Calculated properties

Holes in CsCl-type LiAg (Pm3̄m) was studied in r2SCAN with spin–orbit coupling (remark: The undoped crystal's own electrons and holes change the coefficient by 10 μV/K or more up to 10²⁰ per cm³ at 300 K, up to 10²¹ at 600 K and up to 10²¹ at 900 K, and the second set's often at heavier doping and lower temperature too. Those values, of which some even have their sign reversed, hang on the overlap, and on giving electrons and holes the same relaxation time. r2SCAN can close a real gap. HSE06 gives these bands no gap), where its Seebeck coefficient S at T = 600 K and doping concentration 1e+18 cm⁻³ equals -6 μV K⁻¹, its Seebeck coefficient S at T = 600 K and doping concentration 1e+19 cm⁻³ equals -6 μV K⁻¹, its Seebeck coefficient S at T = 600 K and doping concentration 1e+20 cm⁻³ equals -6 μV K⁻¹ and its Seebeck coefficient S at T = 600 K and doping concentration 1e+21 cm⁻³ equals -6 μV K⁻¹.
C₉H₁₁Cu₂N₁₅ (P1̄) was studied in r2SCAN+rVV10, where its K0 equals 20 GPa.
Within r2SCAN+rVV10, Rb₂Se₃ (Cmc2₁) is found to have a mean Bader basin volume V_Bader of Rb of 28.6 Å³ and a mean Bader basin volume V_Bader of Se of 36.0 Å³.
Within r2SCAN, Mg₅Sn₃ (Cmmm) is found to have a hyperbolic window width of 0.00 eV and a mean interband ε″ (800–2500 nm) of 37.
Within HSE06 with spin–orbit coupling, CaZn₂P₂ (P3̄m1) is found to have an undoped conductivity σ divided by scattering time τ at 900 K of 0.0010 ×10¹⁸ per Ω m s.
Within r2SCAN+U, CoCO₃ (cobalt carbonate) (Pnma) (at 600 K) is found to have a third-order anharmonic force in classically sampled thermal configurations as a percent of the harmonic force of 18, a percent 4-phonon contribution to τ⁻¹ of heat-carrying phonons of 15 and a tunnelling contribution as a percentage of thermal conductivity of 16.
Within PBEsol, CoPdZn₁₀ (C2/m) is found to have a lowest optical-branch frequency at the BZ center (negative for an imaginary mode) of 90.87 cm⁻¹.
Within HSE06 with spin–orbit coupling, holes in Mg₃MoN₄ (Pmn2₁) is found to have a Seebeck coefficient S at T = 300 K and doping concentration 1e+18 cm⁻³ of 682 μV K⁻¹, a Seebeck coefficient S at T = 300 K and doping concentration 1e+19 cm⁻³ of 485 μV K⁻¹, a Seebeck coefficient S at T = 300 K and doping concentration 1e+20 cm⁻³ of 292 μV K⁻¹ and a Seebeck coefficient S at T = 300 K and doping concentration 1e+21 cm⁻³ of 132 μV K⁻¹.